HSE06 predicts that Cr2 Li1 Mo3 O12 in P-1 has a cell volume (36 atoms) of 520.2 Å³.
r2SCAN gives Cd5 S3 Se3 Zn1 in P3m1 a cell volume (12 atoms) of 312.4 Å³.
r2SCAN gives LaGaOSe2 in Aem2 a cell volume (20 atoms) of 433.8 Å³ and a volume per atom of 21.69 Å³.
PBE predicts that P3 Ru1 in Im-3 has a cell volume of 523.8 Å³, a number of formula units Z of 8 and a volume per atom of 16.37 Å³.
PBEsol gives ordered Ga0.25Al0.75As in Amm2 a cell volume of 366.1 Å³ and a number of atoms in the cell of 16.
PBE predicts that As4 B1 Ga2 Sc1 in Pm has a cell volume (8 atoms) of 178.4 Å³.
r2SCAN+rVV10 gives CuBr-IV in P4/nmm a cell volume of 85.36 Å³, a number of formula units Z of 2 and a volume per atom of 21.34 Å³.
HSE06 predicts that Ga1 Mn2 Zn5 in Pbam has a cell volume of 241.6 Å³, a number of formula units Z of 2 and a volume per atom of 15.10 Å³.
r2SCAN gives Na1 Pd1 in Fd-3m a cell volume (16 atoms) of 283.7 Å³.
PET-OMat-S (machine-learned potential) predicts that C1 Ta1 Zr2 in P63/mmc has a cell volume of 137.9 Å³, a number of atoms in the cell of 8 and a volume per atom of 17.24 Å³.
r2SCAN+rVV10 predicts that Cu2 Ge1 Si1 Te4 in Fmm2 has a cell volume of 866.6 Å³ and a number of formula units Z of 4.
r2SCAN predicts that Au1 C1 Hf2 in Cmcm has a cell volume of 256.6 Å³, a number of formula units Z of 4 and a volume per atom of 16.04 Å³.
optB86b-vdW gives ThH2Br2 in P-4m2 a cell volume of 116.4 Å³ and a number of atoms in the cell of 5.
PBEsol predicts that Hg1 Mg2 Se6 Zn3 in P3m1 has a cell volume (Z = 1) of 295.5 Å³.
Stillinger-Weber (force field) gives Cd1 Te2 Zn1 in Pmm2 a cell volume of 372.7 Å³, a number of formula units Z of 3 and a volume per atom of 31.06 Å³.
r2SCAN predicts that K2 Pd1 Te2 in Cmc21 has a cell volume (20 atoms) of 675.1 Å³.
PBE+U gives C1 Ga1 Pr3 in Pm-3m a cell volume (5 atoms) of 131.9 Å³.
r2SCAN+SOC gives Ge1 Ru5 in P2/m a cell volume (6 atoms) of 82.69 Å³.
rev-vdW-DF2 gives Ba4 P1 Sb1 in Cmcm a cell volume of 970.0 Å³ and a number of formula units Z of 4.
PBE predicts that Ca1 H6 Y2 in Immm has a cell volume (Z = 2) of 218.9 Å³ and a volume per atom of 12.16 Å³.
PBEsol predicts that Ag2 S1 Se3 Si1 Zn1 in Cc has a cell volume of 725.0 Å³ and a number of atoms in the cell of 32.
r2SCAN+rVV10+SOC gives Re1 S4 Sn1 in Cm a cell volume of 244.3 Å³, a number of formula units Z of 2 and a volume per atom of 20.36 Å³.
r2SCAN+rVV10 predicts that magnesium chromate(VI) in Cmcm has a cell volume of 283.4 Å³ and a number of atoms in the cell of 24.
MACE-MPA-0 (machine-learned potential) gives Ag6 Al4 Cu1 Ni5 in Fmm2 a cell volume of 919.7 Å³ and a number of formula units Z of 4.